DFT results

Crystal & Symmetry & Method & Screening parameter μ [Å⁻¹] \\
\hline
tetragonal CsLaIn4I8 & I-4 & a fit to the RPA's screening (on r2SCAN's bands) & 1.13 \\
monoclinic Cu3In2AlO6 & C2/m & a fit to the RPA's screening (on r2SCAN's bands) & 1.38 \\